Computed values

1. Ca$_{2}$InPSb (P2$_{1}$/m, monoclinic): r²SCAN+rVV10 mean imaginary part of the interband dielectric function from 800 to 2500 nm 17
2. FeIrPtV (Pmmm, orthorhombic): DFT-r2SCAN mean Bader charge on vanadium atoms 1.27 e, mean Bader charge on iron atoms 0.60 e, mean Bader charge on iridium atoms -0.88 e, mean Bader charge on platinum atoms -0.99 e
3. Hf$_{2}$PtV$_{3}$ (R$\bar{3}$m, rhombohedral): MACE-MPA-0 (machine-learned potential) E$_{f}$ -0.37 eV atom⁻¹
4. Tl2CaPbBr6 (P21/c): r²SCAN+rVV10 principal EFG component V$_{zz}$ at the Tl site -4.59 ×10²¹ V/m², thallium electric field gradient (EFG) asymmetry parameter 0.70, principal EFG component V$_{zz}$ at the Ca site 0.51 ×10²¹ V/m², calcium electric field gradient (EFG) asymmetry parameter 0.53, magnitude of e²qQ/h at the Ca site 0.500 MHz, highest pure quadrupole resonance frequency of calcium 0.104 MHz
5. CaPd2Sb2 (I4/mmm): DFT-r2SCAN nearest-neighbour Pd–Sb distance 2.65 angstrom, nearest-neighbour Ca–Sb distance 3.51 angstrom
6. Ga$_{2}$LaPd$_{5}$ (Immm, orthorhombic): DFT-r2SCAN E$_{f}$ -0.74 eV atom⁻¹
7. GdInI (P-3m1): r²SCAN+rVV10 mean Bader charge on gadolinium atoms 1.59 e, mean Bader charge on indium atoms -0.88 e, mean Bader charge on iodine atoms -0.71 e
8. BiGaTeO6 (P312), (0001) surface, ending in half a plane of Bi over 3 O: DFT-r2SCAN isotropic surface stress f (tensile positive) -0.5 N/m
9. AgAu$_{4}$La$_{2}$Si$_{3}$ (P$\bar{4}$m2, tetragonal): DFT-r2SCAN unscreened Drude plasma energy 4.22 eV, minimum principal-axis bare plasma energy ħω_p,min 3.59 eV, energy of the lowest plasmon mode 12.73 eV, solar absorptivity of the opaque material 44 %, visible transmittance T$_{vis}$ at a film thickness of 10 nm 24 %, hyperbolic bandwidth 0.00 eV
10. CoO8Cl2, Se substituting for Cl in a sheet, 1 in 6: DFT-PBEsol (remark: doubtful) WF 7.15 eV
11. Au$_{6}$Pr$_{3}$Sn$_{5}$ (Pmmn, orthorhombic): DFT-r2SCAN g(E$_{F}$) 0.35 per eV per atom
12. I-42d ZnSnP2(101) on I-42d CuInS2(101), fit 2: r²SCAN+rVV10 with HSE06 band edges (remark: this method missed its lab check) conduction-band offset (film minus the substrate) 0.95 eV